DFT results

Q: What does GGA-PBEsol give for MoWC (space group P3m1)?
A: The bulk modulus is 314 GPa.

Task: estimate the r2SCAN meta-GGA result for SrMg3O4 (space group Pm-3m).
Answer: bulk modulus 133 GPa